PET-OMat-S (machine-learned potential) run on Cs₂NaCrI₆ (P3̄m1) finished: unit-cell volume (Z = 1) = 465.8 Å³
HSEsol run on Rb₂Se₂ (P6̄2m) finished: unit-cell volume = 447.1 Å³, number of atoms in the cell = 12
PET-OMat-S+D3(BJ) (machine-learned potential) run on ordered In₀.₅Al₀.₂₅Ga₀.₂₅P₀.₇₅As₀.₂₅ (Cm) finished: unit-cell volume (16 atoms) = 374.2 Å³
PET-MAD-S 1.6+D3(BJ) (machine-learned potential) run on Ga₄AlN₅ (I4̄) finished: unit-cell volume = 221.6 Å³, number of formula units Z = 2
DFT-PBEsol run on HfZrIr2As2 (P-4m2) finished: unit-cell volume = 112.3 Å³, number of formula units Z = 1
DFT-r2SCAN run on Ta₂NbAlB₈ (P6/mmm) finished: unit-cell volume (Z = 1) = 108.4 Å³
DFT-r2SCAN run on Nb₆AsSeS₆ (P6̄) finished: unit-cell volume = 285.3 Å³, number of atoms in the cell = 14
r²SCAN+rVV10 run on SiS₂F₁₂ (R3̄) finished: unit-cell volume (hexagonal axes) = 582.3 Å³, number of atoms in the cell = 45
DFT-PBEsol run on PdIn₂ (Fm3̄m) finished: unit-cell volume = 257.3 Å³, number of formula units Z = 4
r²SCAN+SOC run on AgAuCdSiS₄ (I4̄) finished: unit-cell volume (16 atoms) = 351.7 Å³
PET-OMAD-S (machine-learned potential) run on SnGeSe2 (C2/m) finished: unit-cell volume (8 atoms) = 190.2 Å³
DFT-PBEsol run on K₂BaSrI₆ (R3) finished: unit-cell volume (hexagonal axes) = 1454 Å³, number of formula units Z = 3, volume per atom = 48.47 Å³
DFT-r2SCAN run on magnesium nitride (Pn3̄m) finished: unit-cell volume (Z = 2) = 125.4 Å³, volume per atom = 12.54 Å³
HSEsol run on silver orthosilicate (P4₂/n) finished: unit-cell volume = 259.0 Å³, number of atoms in the cell = 18, volume per atom = 14.39 Å³
DFT-PBEsol run on BaCuAs (I4₁md) finished: unit-cell volume = 287.3 Å³, number of formula units Z = 4
PET-OMAD-S+D3(BJ) (machine-learned potential) run on ordered CdS₀.₅Te₀.₅ (Cm) finished: unit-cell volume = 900.2 Å³, number of atoms in the cell = 32